r²SCAN+rVV10 run on CsNi3As3 (P63/m) finished: unit cell volume (14 atoms) = 309.5 Å³, volume per atom = 22.11 Å³
DFT-r2SCAN run on BaAlP2O8 (P-3m1) finished: unit cell volume (12 atoms) = 162.2 Å³
DFT-r2SCAN run on Mg-Ga compound MgGa (No. 88) finished: unit cell volume (Z = 16) = 607.0 Å³
PET-OMat-S+D3(BJ) (machine-learned potential) run on FeTeCl7 (No. 1) finished: unit cell volume = 508.8 Å³, number of formula units Z = 2
DFT-HSE06 run on GeO (No. 198) finished: unit cell volume (Z = 4) = 115.3 Å³
DFT (LDA) run on La-Au-Ga compound LaAuGa3 (No. 119) finished: unit cell volume (10 atoms) = 192.3 Å³
rev-vdW-DF2 run on PtPdSi2 (Pmc21) finished: unit cell volume (8 atoms) = 121.8 Å³
DFT-PBE run on Ho-Ni-Sn compound Ho6Ni2Sn (No. 71) finished: unit cell volume = 900.4 Å³, number of atoms in the cell = 36
r²SCAN+rVV10 run on PbO (Pnma) finished: unit cell volume = 150.2 Å³, number of formula units Z = 4
rev-vdW-DF2 run on InSb2Se4Br (No. 12) finished: unit cell volume (Z = 4) = 887.7 Å³, volume per atom = 27.74 Å³
PET-OMat-S (machine-learned potential) run on BaMg2SeS2 (No. 71) finished: unit cell volume (Z = 2) = 295.8 Å³
DFT-r2SCAN run on Li2TiN2 (P-3m1) finished: unit cell volume (Z = 1) = 43.70 Å³